Q: What does DFT-r2SCAN give for LiY2S2F3 (P4mm)?
A: The unit cell volume is 253.1 Å³, the number of atoms in the cell is 16 and the volume per atom is 15.82 Å³.

Q: What does r²SCAN+D3(BJ) give for Na₄Ga₄SSe₇ (P3m1, No. 156)?
A: The unit cell volume (16 atoms) is 410.2 Å³.

Q: What does DFT-r2SCAN give for Li₄FeNbSi₂O₉(O₂) (Pm, No. 6)?
A: The unit cell volume is 200.8 Å³, the number of formula units Z is 1 and the volume per atom is 10.57 Å³.

Task: estimate the GFN1-xTB (tight binding) result for titanium (Ti) (Im3̄m, No. 229).
Answer: unit cell volume 35.46 Å³ and number of atoms in the cell 2

Task: estimate the optB88-vdW result for VNbGe₄ (C2/m, No. 12).
Answer: unit cell volume 193.3 Å³ and number of atoms in the cell 12

Task: estimate the PET-MAD-S 1.6+D3(BJ) (machine-learned potential) result for Ga5P3Sb2 (R3m).
Answer: unit cell volume (hexagonal axes) 693.9 Å³ and number of formula units Z 3

Q: What does DFT-r2SCAN give for Pb₃Bi₂₄ThTe₂₀Se₅S₃ (Cm, No. 8)?
A: The unit cell volume (112 atoms) is 3838 Å³.

Q: What does DFT (LDA) give for aluminum nitride (AlN)?
A: The unit cell volume is 40.59 Å³ and the number of formula units Z is 2.

Q: What does DFT-r2SCAN give for Li₂PdAu (Fm3̄m, No. 225)?
A: The unit cell volume is 217.3 Å³ and the number of atoms in the cell is 16.

Task: estimate the PET-MAD-S 1.6+D3(BJ) (machine-learned potential) result for FrRbNaSb (P3̄m1, No. 164).
Answer: unit cell volume 344.9 Å³ and number of formula units Z 2

Q: What does DFT-PBEsol give for YbFe₂ (P6₃/mmc, No. 194)?
A: The unit cell volume is 172.0 Å³ and the number of atoms in the cell is 12.

Q: What does r²SCAN+rVV10 give for C₁₀H₄F₂ (P2₁/c, No. 14)?
A: The unit cell volume (32 atoms) is 343.7 Å³.

Q: What does DFT-HSE06 give for K₂N₃I (P4/mbm, No. 127)?
A: The unit cell volume is 293.4 Å³ and the number of atoms in the cell is 12.

Task: estimate the r²SCANh result for YAlCl6 (P312).
Answer: unit cell volume (Z = 1) 225.2 Å³

Q: What does DFT-r2SCAN give for SrScAgTe₃ (C2/m, No. 12)?
A: The unit cell volume (24 atoms) is 726.4 Å³.

Task: estimate the DFT-r2SCAN result for BaRuSb (P4/nmm, No. 129).
Answer: unit cell volume (6 atoms) 171.6 Å³

Q: What does PBE+D3(BJ) give for AlBPSb (R3m)?
A: The unit cell volume (hexagonal axes, 12 atoms) is 230.5 Å³.

Q: What does PET-OMAD-S (machine-learned potential) give for ordered Mg₀.₇₅Zn₀.₂₅O (P3m1, No. 156)?
A: The unit cell volume is 95.11 Å³, the number of atoms in the cell is 8 and the volume per atom is 11.89 Å³.

Task: estimate the DFT-PBEsol result for wurtzite indium antimonide.
Answer: unit cell volume (Z = 2) 138.5 Å³

Q: What does DFT-r2SCAN give for hexagonal lanthana (P3̄m1, No. 164)?
A: The unit cell volume (Z = 1) is 82.15 Å³ and the volume per atom is 16.43 Å³.

Q: What does rigid-ion Morse (force field) give for Ca₅ZnO₆ (P3̄m1, No. 164)?
A: The unit cell volume is 154.1 Å³ and the number of atoms in the cell is 12.

Q: What does DFT-PBEsol give for LiRuCuSi (P4/nmm, No. 129)?
A: The unit cell volume (Z = 2) is 94.64 Å³.

Q: What does HSE06+D3(BJ) give for AtBr₂Cl (Cmc2₁, No. 36)?
A: The unit cell volume is 527.3 Å³ and the number of formula units Z is 4.

Q: What does r²SCAN+U give for Cr2VO5 (P-1)?
A: The unit cell volume (32 atoms) is 312.0 Å³.

Task: estimate the r²SCAN+D3(BJ) result for Ga2NP (P3m1).
Answer: unit cell volume (12 atoms) 174.7 Å³

Task: estimate the DFT-PBE result for YCoGa₅ (P4/mmm, No. 123).
Answer: unit cell volume (7 atoms) 122.3 Å³ and volume per atom 17.47 Å³

Task: estimate the DFT (LDA) result for ScGaN2 (P4/mmm).
Answer: unit cell volume 41.06 Å³ and number of atoms in the cell 4

Task: estimate the SCAN result for Li₃ReO₄ (I4̄2m, No. 121).
Answer: unit cell volume 173.6 Å³, number of atoms in the cell 16 and volume per atom 10.85 Å³

Q: What does DFT-PBEsol give for Fe₂Ir₅Ni₂Si (P4/mmm, No. 123)?
A: The unit cell volume is 123.5 Å³ and the number of formula units Z is 1.

Task: estimate the PET-OMAD-S (machine-learned potential) result for CuAg₅Al₉ (C2, No. 5).
Answer: unit cell volume (30 atoms) 473.7 Å³

Task: estimate the CHGNet 0.3.0 (machine-learned potential) result for PtCoO2 (R-3m).
Answer: unit cell volume (hexagonal axes, 12 atoms) 128.9 Å³

Q: What does DFT-r2SCAN give for InAl7N5AsP2 (Pm)?
A: The unit cell volume is 232.1 Å³ and the number of formula units Z is 1.